r²SCAN run on PdHfO4 (space group P21) finished: unit cell volume = 795.6 Å³, number of formula units Z = 12
r²SCAN run on monoclinic AlV3O6 (space group Cm) finished: cell volume V (Z = 2) = 198.4 Å³
r²SCAN run on monoclinic Sc5Te5Se (space group C2/m) finished: volume of the conventional unit cell = 581.0 Å³, number of atoms in the cell = 22
GGA-PBE run on trigonal YScAlN3 (space group P3m1) finished: unit cell volume = 69.43 Å³, number of atoms in the cell = 6
rev-vdW-DF2 run on tetragonal Cs3YF6 (space group I4/mmm) finished: unit-cell volume = 504.4 Å³, number of atoms in the cell = 20, volume per atom = 25.22 Å³
r²SCAN run on Lu2NiBeB8 (space group Amm2) finished: unit cell volume = 218.4 Å³, number of atoms in the cell = 24
r²SCAN run on tetragonal nickel selenide (space group P42/mmc) finished: conventional cell volume = 74.08 Å³, number of atoms in the cell = 4
r²SCAN+rVV10 run on orthorhombic MnPa2S6 (space group Pnnm) finished: volume of the unit cell (18 atoms) = 443.2 Å³, volume per atom = 24.62 Å³
r²SCAN run on orthorhombic Y2Au (space group Pnma) finished: volume of the unit cell = 317.2 Å³, number of atoms in the cell = 12
r²SCAN+rVV10 run on Ce2HfO6 (space group P-3m1) finished: unit cell volume = 111.3 Å³, number of atoms in the cell = 9, volume per atom = 12.36 Å³
r²SCAN+U run on LiNiPO4 (space group Cc) finished: unit-cell volume = 284.2 Å³, number of atoms in the cell = 28, volume per atom = 10.15 Å³
HSE run on AuCuGa2O4 (space group P-6m2) finished: volume of the unit cell (8 atoms) = 92.14 Å³
r²SCAN run on orthorhombic Hf2Co7 (space group Fmmm) finished: conventional cell volume (36 atoms) = 462.6 Å³, volume per atom = 12.85 Å³
LAK run on Bi2O2Se (space group I4/mmm) finished: volume of the conventional unit cell = 197.2 Å³, number of formula units Z = 2, volume per atom = 19.72 Å³
N12-SX run on IrIn2 (space group Fm-3m) finished: volume of the conventional unit cell = 256.7 Å³, number of formula units Z = 4
r²SCAN run on triclinic GdMoO4Br (space group P-1) finished: unit-cell volume = 506.5 Å³, number of formula units Z = 4
GGA-PBEsol run on rhombohedral B3AlPSb3 (space group R3m) finished: unit-cell volume (hexagonal axes, 24 atoms) = 441.7 Å³, volume per atom = 18.41 Å³
SevenNet-l3i5 (machine-learned potential) run on hexagonal silicon carbide (space group P-6m2) finished: conventional cell volume = 45.01 Å³, number of atoms in the cell = 4
r²SCAN run on orthorhombic Ag3Au2Zn (space group Cmmm) finished: cell volume V = 201.8 Å³, number of atoms in the cell = 12
r²SCAN run on tetragonal SrMg2Ge2 (space group I4/mmm) finished: unit cell volume = 233.7 Å³, number of atoms in the cell = 10, volume per atom = 23.37 Å³
GGA-PBEsol run on cubic gold (space group Im-3m) finished: unit cell volume = 34.07 Å³, number of atoms in the cell = 2, volume per atom = 17.03 Å³
PBE+U run on monoclinic Mn2Pb2SnO8 (space group C2) finished: cell volume (Z = 2) = 431.9 Å³
GGA-PBEsol run on hexagonal BaLaGa4 (space group P6/mmm) finished: cell volume (Z = 1) = 152.1 Å³
r²SCAN-L run on half-Heusler HfIrSb finished: unit cell volume = 251.6 Å³, number of formula units Z = 4